Crystal & Space group & Theory & Result \\
\hline
SrMg5Zn3 & Cmcm & r2SCAN meta-GGA & bare intraband plasma frequency ħω_p 4.37 eV; minimum Drude plasma frequency over polarization directions 3.75 eV; position of the lowest plasmon resonance 10.72 eV; localized surface plasmon resonance quality factor −ε1/ε2 at 633 nm 1.0; solar absorptivity of the opaque material 25 %; daylight transmittance of a 10 nm film 26 % \\
Sb3Te2S8 & C2/m & r2SCAN+rVV10 & ε′(633 nm) 8.8; imaginary dielectric function ε2(633 nm) 11 \\
thiospinel CuTi2S4 & - & r2SCAN + spin-orbit coupling & orbital moment per Ti atom (M ∥ a) -0.004 μ_B \\
La2AlSn2 & Immm & r2SCAN meta-GGA & net magnetic moment μ 0.1 μB per atom \\